Calculations on interstitial V in tetragonal scheelite BiVO4 [I41/a] with r2SCAN with HSE06 band edges yield a (2+/+) level relative to the valence band maximum of 2.45 eV, a (2+/+) level's depth below the conduction band minimum of 0.83 eV and a (+/0) level relative to the valence band maximum of 2.62 eV.
With r²SCAN, we obtain for tetragonal La$_{4}$ZrSn$_{3}$ [I4/mcm, no. 140] a worst-axis resistivity scaling figure of merit ρ$_{0}$ × λ of 40.4 ×10⁻¹⁶ Ω m² and a current spin polarization of 3 %.
Calculations on C on O's site next to Ti on In's site in bixbyite In2O3 [Ia-3] with r²SCAN (remark: the host may rearrange around C_O–Ti_In(+5); C_O–Ti_In(+5) may not be converged) yield a (5+/2+) level relative to the valence band maximum of 1.13 eV.
Calculations on tetragonal VCuAl$_{2}$ [P4/mmm, no. 123] with r²SCAN yield a V/N of 13.6 Å^3/atom.
With HSE, we obtain for orthorhombic BaCu$_{2}$O$_{4}$ [Cmmm, no. 65] a theoretical minimum direct energy gap of 3.01 eV and a theoretical band gap with SOC of 2.65 eV.
With r²SCAN, we obtain for monoclinic In$_{2}$F$_{3}$ [C2/m, no. 12] a vibrational free energy at 50 K of 33 meV atom⁻¹, a vibrational free energy at 100 K of 28 meV atom⁻¹, a vibrational free energy at 200 K of 7 meV atom⁻¹, a vibrational free energy at 298 K of -24 meV atom⁻¹, a vibrational free energy at 600 K of -161 meV atom⁻¹ and a vibrational free energy at 1000 K of -403 meV atom⁻¹.
With r2SCAN with HSE06 band edges, we obtain for a V$_{\mathrm{F}}$ center in tetragonal SrCuTeF [P4/nmm, no. 129] a zero-phonon energy for electron capture at a centre of charge +1 of 1.37 eV, a Franck-Condon shift d$_{FC}$ for capture of an electron by a center of charge +1 of 0.52 eV, an average vibrational quantum for electron capture by a centre of charge +1 of 20 meV, a lower bound on the Huang–Rhys factor S for electron capture in charge state +1 of 26.3, a classical barrier height E$_{b}$ for radiationless electron capture at defect charge +1 of 0.35 eV and a PL band maximum ħω_max for radiative capture of a CBM electron in charge state +1 of 0.85 eV.
With r²SCAN, we obtain for tetragonal Cs$_{2}$TlNiBr$_{3}$Cl$_{3}$ [I4/mmm, no. 139] a bulk modulus B$_{0}$ of 24 GPa.
Calculations on free holes in tetragonal In$_{2}$SbP [I$\bar{4}$2d, no. 122] with r2SCAN + spin-orbit coupling (remark: The undoped crystal's own electrons and holes change the coefficient by 10 μV/K or more up to 10¹⁸ per cm³ at 600 K and up to 10¹⁹ at 900 K, and the second set's often at heavier doping and lower temperature too. Those values, of which some even have their sign reversed, hang on the gap, and on giving electrons and holes the same relaxation time. r2SCAN usually makes a gap too narrow. HSE06 gives these bands a gap of 0.69 eV) yield a thermopower at 300 K for a doping level of 1e+18 cm⁻³ of 390 uV/K, a thermopower at 300 K for a doping level of 1e+19 cm⁻³ of 220 uV/K, a thermopower at 300 K for a doping level of 1e+20 cm⁻³ of 98 uV/K and a thermopower at 300 K for a doping level of 1e+21 cm⁻³ of 37 uV/K.
Calculations on antiperovskite FeCo$_{3}$N (ε_[110] = +2.4%, uniaxial) with PBEsol+DMFT yield a largest persistent d-electron local moment in the paramagnet of 2.821 μB and a highest instantaneous on-site magnetic moment of the d electrons of 2.941 μB.
With r²SCAN, we obtain for orthorhombic Li$_{2}$ZnH$_{4}$ [Pnma, no. 62] an energy spacing of the two uppermost valence bands of 0.00 eV.
Calculations on orthorhombic K$_{4}$Br$_{2}$IClF$_{4}$ [Amm2, no. 38] with PBEsol+D3 (remark: doubtful: it includes the strain energy of another functional's geometry) yield an E$_{f}$ of -1.98 eV atom⁻¹.